DFT results

Task: estimate the r2SCAN, for the best-conducting or the mean polarisation result for Na4AuO (space group Cmcm).
Answer: photon energy at which the interband ε2 reaches 1 for the best-conducting or the mean polarization 0.40 eV and Epl of the lowest plasmon mode (best-conducting or average polarization) 1.07 eV

Q: What does r2SCAN, for the best-conducting or the mean polarisation give for CaHf2N3 (space group P-3m1)?
A: The photon energy at which the interband ε2 reaches 1 for the best-conducting or the mean polarization is 0.61 eV and the Epl of the lowest plasmon mode (best-conducting or average polarization) is 2.01 eV.